Computed values

α-vanadium pentoxide
functional: rVV10
computed band-gap energy: 1.7 eV
experiment: band gap = 2.34 eV

Hf6O in R-3
functional: DFT-r2SCAN
EFG tensor eigenvalue V_zz for Hf: -8.70 ×10²¹ V/m²
η of the EFG at Hf: 0.74
absolute value of the nuclear quadrupole coupling constant of hafnium: 709 MHz
highest nuclear quadrupole resonance frequency of hafnium: 143 MHz
EFG tensor eigenvalue V_zz for O: -0.11 ×10²¹ V/m²
η of the EFG at O: 0.00

Zr8Co3Ni in P422
functional: DFT-HSE06
atomic volume: 18 Å³ per atom

NpH3F9 in Cc
functional: r2SCAN+rVV10
ΔH_f: -2.5 eV atom⁻¹

SrIr2O6 in P-31m, (0001) surface plane
functional: DFT-r2SCAN
remark: may be polar
surface energy σ: 1.1 J/m²

rock-salt MgS in Fm-3m, O on S's site, in the growth that favours it most
functional: r2SCAN with HSE06 band edges
E_form (E_F at midgap): 1.46 eV

Ag2CdGeSe2Te2 in C2
functional: DFT-r2SCAN
a-axis lattice constant: 13.77 Å
lattice parameter b: 6.133 Å
length of lattice vector c: 6.107 Å
mass density: 5.794 g/cc
average nearest-neighbour interatomic distance: 2.549 Å
β angle of the conventional unit cell: 115.2 degrees

Cu2RhBr6 in C2/m
functional: r2SCAN+rVV10
closest Cu–Br contact distance: 2.49 Å
closest Rh–Br contact distance: 2.49 Å

Al7Sb9 in R3m
functional: r2SCAN+rVV10
ΔH_f: -0.1 eV atom⁻¹

Ag2GaBSe4 in I-4, vacancy on the Se sublattice, at the allowed chemical potentials that minimize its formation energy
functional: r2SCAN with HSE06 band edges
E_form (E_F at midgap): 1.87 eV

NiPd3Sb8 in R-3
functional: DFT-r2SCAN
number of electrons in occupied 3d states per Ni atom: 8.9
Ni 3d-band center vs. E_F (occupied states): -2.31 eV
number of electrons in occupied 4d states per Pd atom: 9.2
Pd 4d-band center vs. E_F (occupied states): -3.77 eV
number of electrons in occupied 5s states per Sb atom: 1.7
Sb 5s-band center vs. E_F (occupied states): -9.23 eV

CsCdScSe3 in P2_1/m
functional: r2SCAN+rVV10 shifted to the HSE06 gap
index of refraction at 29° to the a-axis for a wavelength of 589 nm: 2.39
b-axis refractive index at 589 nm: 2.59
589 nm refractive index for polarization 51° off the c-axis: 2.68